{"formula": "RbInCr2O8", "sg": "C2/m", "xc": "r²SCAN", "effective mass of holes in the b direction [m0]": 1.9, "hole mass 10° off [101̄] [m0]": 7.0, "hole mass 14° off [101] [m0]": 19}
{"formula": "B2 PdAl", "sg": "Pm-3m", "case": "Pd 3d5/2 core level", "xc": "HSE06", "core-level binding energy referenced to the Fermi level [eV]": 334.93}
{"formula": "KTl(SeH)₂", "sg": "I4/m, No. 87", "xc": "r²SCAN shifted to the HSE06 gap", "ordinary refractive index at 589 nm": 2.54, "refractive index at 589 nm for light polarized along c": 2.45}
{"formula": "InSe", "sg": "C2/m, No. 12", "case": "-1.5% biaxial strain in the (100) plane", "xc": "r²SCAN+D3(BJ)", "remark": "doubtful: it relaxed to a cell whose proportions differ from the given one's by over 8%", "average electron effective mass [m0]": 0.25, "expt.": "unstrained InSe (phase not stated): electron mass 0.143 m_e"}
{"formula": "Sr₄ZnRe₂O₁₂", "sg": "R3̄m, No. 166", "xc": "HSE06", "calculated E_gap [eV]": 3.3}
{"formula": "Ca₆Cu₂Sn", "sg": "Immm, No. 71", "xc": "r²SCAN", "cell volume per atom [A^3/atom]": 29}
{"formula": "Rb₃IO₅", "sg": "Cmcm, No. 63", "xc": "r²SCAN", "remark": "elastically unstable", "C44 [GPa]": -1.0, "C55 [GPa]": 21.0, "C66 [GPa]": 18.7}
{"formula": "C₅H₃Cl₂HgI₂N", "sg": "C2/c, No. 15", "xc": "MS1", "remark": "doubtful: it includes the strain energy of another functional's geometry", "formation enthalpy [eV per atom]": -0.1}